According to r²SCAN, MnNiRhPt (Pmmm) has a spontaneous magnetization of 0.28 T and a Fermi-level spin polarization of -30 %.

In experiments on Sr2MnReO6 (P21/c), the saturation moment per atom is 0.28 μB (double perovskite, 4.2 K, at 5 T). According to r2SCAN+U, Sr2MnReO6 (P21/c) has a spontaneous magnetization of 0.36 T and a Fermi-level spin polarization of -100 %.

According to r²SCAN, Au3Pd13 (Amm2) has a spontaneous magnetization of 0.19 T and a Fermi-level spin polarization of -61 %.

According to r²SCAN, MnPd6V2 (C2/m) has a spontaneous magnetization of 0.002 T and a Fermi-level spin polarization of -63 %.

At the r²SCAN level, Pu2Hf2O5S2 (I4/mmm) shows a spontaneous magnetization of 0.62 T and a Fermi-level spin polarization of 100 %.

At the r2SCAN+rVV10 level, Pu3Rb4Se8Th (R-3m) shows a spontaneous magnetization of 0.36 T and a Fermi-level spin polarization of 100 %.

At the r2SCAN+rVV10 level, Co2MnTe6 (C2/m) shows a spontaneous magnetization of 0.15 T and a Fermi-level spin polarization of 9 %.

According to r²SCAN, Fe3Ga2Mn (C2/c) has a spontaneous magnetization of 1.54 T and a Fermi-level spin polarization of -11 %.

According to r²SCAN, CCaLa3 (P2_1/c) has a spontaneous magnetization of 0.067 T and a Fermi-level spin polarization of 57 %.

According to r2SCAN+rVV10, Tl3UNp3S8 (R-3m) has a spontaneous magnetization of 0.38 T and a Fermi-level spin polarization of 100 %.

At the r2SCAN+rVV10 level, AsCu3F12Tl2 (R-3m) shows a spontaneous magnetization of 0.084 T and a Fermi-level spin polarization of -100 %.

At the r²SCAN level, La6NZn2 (P2_1/c) shows a spontaneous magnetization of 0.044 T and a Fermi-level spin polarization of 33 %.